Computed values

Formula & Symmetry & Theory & Result \\
\hline
Na$_2$ZnAu$_2$Te$_3$ & #186 & DFT (r2SCAN) & conventional cell volume (Z = 2) 437.4 Å³ \\
K2LiBiCl6 & P4/mmm & PET-OMat-S (machine-learned potential) & unit-cell volume 316.6 Å³; number of formula units Z 1 \\